{"compound": "K2In2Fe2O7", "space_group": "P-31m", "method": "PBE+U", "total magnetic moment per formula unit [μB]": 0.00}